DFT results

## hexagonal PdHfSb [P-62m]
CHGNet 0.3.0 (machine-learned potential) results
unit-cell volume (9 atoms): 175.5 Å³

## trigonal SnAu3Pd [P3m1]
DFT (PBE) results
unit cell volume (5 atoms): 101.7 Å³
volume per atom: 20.33 Å³

## trigonal Sb2AsTe [P-3m1]
r2SCAN+rVV10 results
cell volume: 695.8 Å³
number of formula units Z: 6

## orthorhombic PuLiO3 [Pnma]
DFT (r2SCAN) results
unit cell volume: 251.8 Å³
number of atoms in the cell: 20
volume per atom: 12.59 Å³

## orthorhombic CdZr3C [Cmcm]
r2SCAN+rVV10 results
conventional cell volume: 376.2 Å³
number of formula units Z: 4

## tetragonal BiGd2O2 [I4/mmm]
DFT (r2SCAN) results
volume of the conventional unit cell (Z = 2): 208.4 Å³

## triclinic ZnNaP7 [P1]
r2SCAN+rVV10 results
cell volume V (Z = 1): 179.5 Å³

## ScTe [P63/mmc]
optB86b-vdW results
unit cell volume: 199.8 Å³
number of formula units Z: 4

## NaMnFeF7 [C2/c]
r2SCAN+U results
unit-cell volume (Z = 4): 566.8 Å³
volume per atom: 14.17 Å³

## monoclinic Ga4Pt2Y3 [C2/m]
DFT (r2SCAN) results
unit-cell volume (18 atoms): 360.7 Å³

## monoclinic Al3Ga2N5 [C2/m]
r2SCAN+D3(BJ)-ATM results
unit cell volume: 172.9 Å³
number of formula units Z: 2

## Nb2Ag [C2/m]
N12 results
unit cell volume (Z = 2): 103.9 Å³
volume per atom: 17.32 Å³